{"compound": "Li5AlSi2O8", "space_group": "C2", "method": "r²SCAN+rVV10", "unit cell volume [Å³]": 321.0, "number of formula units Z": 2}
{"compound": "CuGePSe", "space_group": "R3m", "method": "GGA-PBEsol", "unit cell volume (hexagonal axes) [Å³]": 241.2, "number of atoms in the cell": 12}
{"compound": "silver bismuthate (AgBiO3)", "space_group": "R-3", "method": "r²SCAN", "unit cell volume (hexagonal axes, 30 atoms) [Å³]": 441.6}
{"compound": "ScCo2Ge", "space_group": "Fm-3m", "method": "r²SCAN", "volume of the unit cell (Z = 4) [Å³]": 210.4, "volume per atom [Å³]": 13.15}
{"compound": "MgCu3Ni4O8", "space_group": "R-3m", "method": "PBE+U", "unit cell volume (hexagonal axes) [Å³]": 456.0, "number of atoms in the cell": 48, "volume per atom [Å³]": 9.500}
{"compound": "HgIn2IBr", "space_group": "C2/m", "method": "r²SCAN+rVV10", "cell volume (Z = 4) [Å³]": 694.4, "volume per atom [Å³]": 34.72}
{"compound": "AlPO4·6H2O", "space_group": "P63mc", "method": "r²SCAN+rVV10", "cell volume [Å³]": 448.3, "number of formula units Z": 2}
{"compound": "MgZn2Te3", "space_group": "P3m1", "method": "r²SCAN", "cell volume (6 atoms) [Å³]": 181.5}
{"compound": "vacancy-ordered double perovskite Rb2MoCl6", "method": "MACE-MPA-0 (machine-learned potential)", "unit cell volume (36 atoms) [Å³]": 1113, "volume per atom [Å³]": 30.93}
{"compound": "Ga3BSb4", "space_group": "P-4m2", "method": "GGA-PBEsol", "cell volume V (Z = 1) [Å³]": 204.6}
{"compound": "Cd6S2SeTe3", "space_group": "Cm", "method": "HSE", "unit cell volume [Å³]": 737.4, "number of formula units Z": 2, "volume per atom [Å³]": 30.72}
{"compound": "Zr2TiRu5B2", "space_group": "P4/mbm", "method": "r²SCAN", "unit cell volume (20 atoms) [Å³]": 270.2}
{"compound": "BaGa5", "space_group": "P6/mmm", "method": "OFR2", "conventional cell volume (Z = 1) [Å³]": 130.5}
{"compound": "CoNiPtCu4", "space_group": "C2/c", "method": "MACE-MPA-0 (machine-learned potential)", "unit cell volume (28 atoms) [Å³]": 344.8}
{"compound": "PbHfS3", "space_group": "Pnma", "method": "r²SCAN+rVV10", "volume of the conventional unit cell [Å³]": 455.6, "number of formula units Z": 4}
{"compound": "Sr5Ca2Sn3N2", "space_group": "Cmmm", "method": "r²SCAN", "conventional cell volume [Å³]": 664.6, "number of formula units Z": 2}
{"compound": "K2NaGaH6", "space_group": "Fm-3m", "method": "PBEsol+D3(BJ)", "unit cell volume [Å³]": 490.4, "number of atoms in the cell": 40}
{"compound": "SnSb7", "space_group": "R3m", "method": "DFT-LDA", "unit cell volume (hexagonal axes) [Å³]": 702.0, "number of formula units Z": 3, "volume per atom [Å³]": 29.25}
{"compound": "Tl3In5Te4", "space_group": "P3m1", "method": "GGA-PBEsol", "conventional cell volume (Z = 1) [Å³]": 376.9}
{"compound": "CuCd", "space_group": "Pm-3m", "method": "GGA-PBEsol", "unit cell volume (2 atoms) [Å³]": 30.68}
{"compound": "Y2Cu4InGa3", "space_group": "P-4m2", "method": "r²SCAN", "unit cell volume [Å³]": 175.8, "number of formula units Z": 1}
{"compound": "BaIr2B2", "space_group": "I4/mmm", "method": "GGA-PBEsol", "cell volume V (Z = 2) [Å³]": 172.9}
{"compound": "Al2InAs3", "space_group": "Cmc21", "method": "PET-OMat-S (machine-learned potential)", "unit cell volume [Å³]": 607.8, "number of atoms in the cell": 24, "volume per atom [Å³]": 25.32}
{"compound": "La2O2Te", "space_group": "I4/mmm", "method": "r²SCAN", "conventional cell volume (Z = 2) [Å³]": 224.0}
{"compound": "V2WO8", "space_group": "P21/c", "method": "r²SCAN+U", "unit cell volume (Z = 4) [Å³]": 628.8}
{"compound": "Ta3WAl12", "space_group": "Immm", "method": "r²SCAN", "volume of the unit cell (Z = 2) [Å³]": 493.2}
{"compound": "Ga4NP3", "space_group": "Pmm2", "method": "r²SCAN+SOC", "volume of the conventional unit cell [Å³]": 141.7, "number of atoms in the cell": 8}
{"compound": "Cu2Zn", "space_group": "Cmmm", "method": "r²SCAN", "unit cell volume (12 atoms) [Å³]": 145.2}
{"compound": "SrCuZnGaS4", "space_group": "Cc", "method": "r²SCAN", "cell volume [Å³]": 682.2, "number of formula units Z": 4}
{"compound": "ZrHfSi2", "space_group": "Pmmm", "method": "GGA-PBE", "volume of the conventional unit cell [Å³]": 71.91, "number of formula units Z": 1}
{"compound": "ceria (cerium(IV) oxide)", "space_group": "Fm-3m", "method": "PBE+D3(BJ)", "unit cell volume (Z = 4) [Å³]": 161.5, "volume per atom [Å³]": 13.46}
{"compound": "NiV2S4", "space_group": "C2/m", "method": "r²SCAN", "cell volume [Å³]": 206.1, "number of formula units Z": 2}